Mg4AgAu5 [P4/mmm]
functional: DFT-r2SCAN
density of states at the Fermi energy including spin-orbit interaction: 0.26 per eV per atom

WTa4Se10 [Cm]
functional: r2SCAN+rVV10
density of states at the Fermi energy including spin-orbit interaction: 0.24 per eV per atom

Bi4Ni2Mg [Cmcm]
functional: r2SCAN+rVV10
density of states at the Fermi energy including spin-orbit interaction: 0.46 per eV per atom

Rh4GeSb3 [Pm]
functional: DFT-r2SCAN
density of states at the Fermi energy including spin-orbit interaction: 0.38 per eV per atom

Ca2PtCu3Al4 [P-4m2]
functional: DFT-r2SCAN
density of states at the Fermi energy including spin-orbit interaction: 0.44 per eV per atom
E_coh with spin-orbit coupling: 4.00 eV per atom

Nb14WSb [Cmmm]
functional: DFT-r2SCAN
density of states at the Fermi energy including spin-orbit interaction: 1.00 per eV per atom

Pt6RuTa2 [C2/m]
functional: DFT-r2SCAN
density of states at the Fermi energy including spin-orbit interaction: 0.54 per eV per atom
E_coh with spin-orbit coupling: 6.38 eV per atom

AlIn3Au12 [P4/mmm]
functional: DFT-r2SCAN
density of states at the Fermi energy including spin-orbit interaction: 0.33 per eV per atom

CdAuSr [Pnma]
functional: DFT-r2SCAN
density of states at the Fermi energy including spin-orbit interaction: 0.52 per eV per atom

Sn3Ir2 [P63/mmc]
functional: DFT-r2SCAN
density of states at the Fermi energy including spin-orbit interaction: 0.35 per eV per atom

Sn2AuIr [P-3m1]
functional: DFT-r2SCAN
density of states at the Fermi energy including spin-orbit interaction: 0.39 per eV per atom

Nb2AuTe4 [C2/m]
functional: r2SCAN+rVV10
density of states at the Fermi energy including spin-orbit interaction: 0.58 per eV per atom

NbPt8 [I4/mmm]
functional: DFT-r2SCAN
density of states at the Fermi energy including spin-orbit interaction: 0.87 per eV per atom
E_coh with spin-orbit coupling: 5.67 eV per atom

Y2Ru3Ir [R-3m]
functional: DFT-r2SCAN
density of states at the Fermi energy including spin-orbit interaction: 0.82 per eV per atom
E_coh with spin-orbit coupling: 5.94 eV per atom

PtCaSr2 [Pnma]
functional: DFT-r2SCAN
density of states at the Fermi energy including spin-orbit interaction: 0.61 per eV per atom

ReWTi [Cmcm]
functional: DFT-r2SCAN
density of states at the Fermi energy including spin-orbit interaction: 0.39 per eV per atom